First-principles data

L10 iron platinum (P4/mmm), transition: Curie
functional: r2SCAN
energy of disordered spins above the order: 167 meV per spin
share of their size that disordered spins keep: 100 %
change of pressure as the spins disorder: 0.7 GPa

Bi5Se8 (R-3m)
functional: r²SCAN+rVV10
density: 7.43 g/cm³
energy above competing phases: 53 meV/atom
cohesive energy: 3.01 eV/atom
states at Fermi level: 0.32 per eV per atom

KCe2Cl6 (C2/c)
functional: r²SCAN+U
distance to the next valence band of its spin: 0.83 eV

LaMnSbO (P4/nmm)
functional: r2SCAN
field gradient Vzz (O): 0.101 ×10²¹ V/m²
field gradient's asymmetry (O): 0.00
quadrupole coupling size (O): 0.062 MHz
highest NQR line (O): 0.019 MHz

Sr2Y2AgAuSe2Te4 (Amm2)
functional: HSE06
mean distance from Ag to its 4 nearest neighbours: 2.720 Å

Al2Ti2GeO9 (C2/c)
functional: r2SCAN
formation energy: -2.95 eV per atom

Pt2Ag2Zn (I4/mmm)
functional: r2SCAN
lowest optical phonon at the zone centre (negative if imaginary): 63.66 cm⁻¹

ScCoC (P42/mmc)
functional: r2SCAN
bulk modulus: 152 GPa

terbium disulfide (P21/c), p-type transport
functional: HSE06
Seebeck coefficient at 300 K (doping 1e+18 per cm³): 576 μV/K
Seebeck coefficient at 300 K (doping 1e+19 per cm³): 378 μV/K
Seebeck coefficient at 300 K (doping 1e+20 per cm³): 186 μV/K
Seebeck coefficient at 300 K (doping 1e+21 per cm³): 32 μV/K

Sr3Mn2RhO9 (P-3m1)
functional: r²SCAN+U
electrons per atom (filled shells, Mn 3d): 4.8
band centre from the Fermi level (filled shells, Mn 3d): -4.51 eV
electrons per atom (filled shells, Rh 4d): 6.8
band centre from the Fermi level (filled shells, Rh 4d): -4.09 eV
electrons per atom (filled shells, O 2p): 5.1
band centre from the Fermi level (filled shells, O 2p): -3.17 eV

CaTi2O4 (Cmcm)
functional: r²SCAN+U
energy above hull: 0.0 meV/atom
density: 4.28 g/cm³

Cs3LiMg2Br8 (P-3m1)
functional: r²SCAN+rVV10
energy above hull: 51 meV/atom
cohesive energy: 3.24 eV/atom
density: 3.69 g/cm³

LuSnSbO6 (P312)
functional: r²SCAN+D3(BJ)
lowest optical phonon at the zone centre (negative if imaginary): 122.7 cm⁻¹
mean electronic relative permittivity: 3.776
long-wavelength refractive index (mean over directions): 1.943
birefringence (extraordinary less ordinary index): -0.112

monoclinic thallium gallium diselenide, structure relaxed with r2SCAN+rVV10
functional: r²SCAN0
computed least direct gap: 2.78 eV

BaLa5Zn4 (P4/mmm)
functional: r2SCAN
elastic constant (C11): 54.5 GPa
elastic constant (C12): 20.9 GPa
elastic constant (C13): 21.5 GPa
elastic constant (C33): 35.3 GPa
elastic constant (C44): 15.4 GPa
elastic constant (C66): 22.4 GPa

C8O4Se2 (Pca21)
functional: rVV10
remark: without LO-TO splitting
highest zone-center phonon: 1758 cm⁻¹

brannerite-type zinc metavanadate
functional: r2SCAN
formation energy: -2.33 eV per atom

LiWMoO3(PO4)2 (Cm)
functional: r²SCAN+U
electron effective mass: 6.30 electron masses

La2CoP (Amm2)
functional: r2SCAN
interband ε2 (3 eV): 11
interband ε2 (5 eV): 8.3

CrMnIrGa (F-43m)
functional: r2SCAN
nearest neighbours (Cr–Ga): 2.62 Å
nearest neighbours (Cr–Mn): 2.62 Å
nearest neighbours (Mn–Ir): 2.62 Å

CsBiO2 (C2/c)
functional: r2SCAN
isochoric specific heat at 298 K: 0.235 J/(g K)

Mg2CoCr3S8 (R-3m)
functional: r2SCAN
bulk over shear modulus: 2.46
longitudinal sound speed: 6.46 km/s
transverse sound speed: 3.32 km/s
mean sound speed: 3.72 km/s
Debye temperature: 420 K
minimum lattice thermal conductivity: 1.1 W/(m K)

barium antimonate (P-31m)
functional: r2SCAN
band gap's slope at 300 K (by vibrations at a fixed lattice): -1.03 meV/K
band gap's zero point shift (by vibrations at a fixed lattice): -515 meV
band gap's shift at 300 K (by vibrations at a fixed lattice): -702 meV

Mg2Rh5BeB2 (P4/mbm)
functional: r²SCAN with spin–orbit coupling
remark: The undoped crystal's own electrons and holes change the coefficient by 10 μV/K or more up to 10²¹ per cm³ at 300 K, up to 10²¹ at 600 K and up to 10²¹ at 900 K, and the second set's often at heavier doping and lower temperature too. Those values hang on the overlap, and on giving electrons and holes the same relaxation time. r2SCAN can close a real gap
undoped Seebeck coefficient (300 K): 1 μV/K
undoped Seebeck coefficient (600 K): 4 μV/K
undoped Seebeck coefficient (900 K): 7 μV/K